At the r²SCAN level, Y3MnNi8 (R3m) shows a largest atomic moment of 4.11 μB, a magnetisation of 0.37 T, a size of the spin polarisation at Fermi level of 47 % and a lead of parallel spins over the best other order of 19 meV per magnetic atom. According to GW (G₀W₀@PBEsol), Y2Se3 (P-3m1) (applied [1-100]–[0001] shear of +2.25%) has an onset of strong absorption (10 per μm) of 2.877 eV, a reflectance at 589 nm of 26.81 %, a refractive index at 589 nm of 3.147, an extinction coefficient at 589 nm of 0.000, a refractive index at 193 nm of 2.171 and an extinction coefficient at 193 nm of 2.182. According to r²SCAN, TlTa3O6(SeO3)2 (P-3m1) has a distance to the next valence band of 0.04 eV. At the r2SCAN+rVV10 level, CsAgRuCl6 (C2) shows a volume of 31 Å³ per atom. At the r2SCAN+rVV10 level, C9H8Br2O (P2_1/c) shows an energy above hull of 174 meV/atom, a cohesive energy of 4.82 eV/atom and a density of 2.18 g/cm³. At the r2SCAN+DMFT at 600 K with a fixed double counting, paramagnetic level, MnNiSi2 (P2_1) (double counting: fixed, bands: r2scan, kelvin: 600) shows a paramagnet's gap by DMFT of 0.0 eV, a paramagnet's largest lasting local moment along one axis by DMFT of 0.62 μB and a largest instantaneous local moment along one axis by DMFT of 1.89 μB. At the r2SCAN shifted to the HSE06 gap level, RaBe(PO4)F (Cc) shows an onset of direct absorption at 1 per μm of 8.32 eV, a calculated onset above band gap of 0.70 eV, an onset of direct absorption at 10 per μm of 9.09 eV, a direct absorption at 589 nm of 0.00 per μm and an efficiency of an ideal solar cell 0.5 μm thick by direct absorption of 0.0 %. At the r²SCAN level, Ba3Ru2TaO9 (P63/mmc) shows a mean spins with what they induce (Ru) of 0.50 μB. Experiment gives SrWO4 (I41/a) a refractive index of 1.8897 (scheelite, single crystal, at 632.8 nm, in the basal plane, minimum deviation prism). According to GGA-PBEsol, scheelite SrWO4 has a lowest optical phonon at the zone centre (negative if imaginary) of 68.91 cm⁻¹, a mean electronic relative permittivity of 3.625, a long-wavelength refractive index (mean over directions) of 1.904 and a birefringence (extraordinary less ordinary index) of 0.015. At the r²SCAN level, a neutral O vacancy in pyrochlore Y2Ti2O7 (Fd-3m) (site 48f at 0.42 0.12 0.12, O-rich) shows a unrelaxed formation energy of 6.33 eV and a change of net moment of 0.0 μB. At the r²SCAN level, MgCd2S3 (Imm2) shows a rms displacement at 298 K (S, a) of 0.111 Å, a rms displacement at 298 K (S, b) of 0.112 Å and a rms displacement at 298 K (S, c) of 0.113 Å. At the r²SCAN level, Tc3Ta on amorphous SiO2 (remark: a learned potential made the glass) shows an effective work function of 4.12 eV and a work function of the parted electrode of 4.19 eV. According to r²SCAN, a Zr(Sr) center in SrMg5 (P4/mmm) (on 1 of 9 sublattice sites) has a lattice constant a of 3.581 Å, a lattice constant c of 12.19 Å, a mean distance from the doped site to its 12 nearest neighbours of 3.424 Å and a change in volume per atom of -2.301 %. At the r²SCAN level, Sc2Co7 (C2/m) shows a site moments (Sc) of -0.36 μB. At the r²SCAN level, PtAgAuZn (P4mm) shows an absorption of a small sphere in water (400 to 700 nm) of 24 μm²/μm³ and an absorption of a small sphere in water (700 to 1350 nm) of 3.3 μm²/μm³. According to r2SCAN+rVV10, Ba4SnSbO (Cmcm) has a magnetic moment of 0.1 μB per atom.